## Rb2AgLuF6 [I4/m, no. 87]
r²SCAN results
me* (DOS): 0.54 mₑ
effective DOS Nc (T = 300 K): 1e+19 cm^-3
energy separation to the next conduction band: 3.24 eV
valence-band hole effective mass: 4.4 mₑ
valence-band density-of-states effective mass: 14 mₑ
effective DOS Nv (T = 300 K): 1.2e+21 cm^-3

## SrNb2O4 [Pbcm, no. 57]
r²SCAN results
me* (DOS): 2.6 mₑ
effective DOS Nc (T = 300 K): 1e+20 cm^-3
energy separation to the next conduction band: 0.27 eV
valence-band hole effective mass: 0.69 mₑ
valence-band density-of-states effective mass: 0.67 mₑ
effective DOS Nv (T = 300 K): 1.4e+19 cm^-3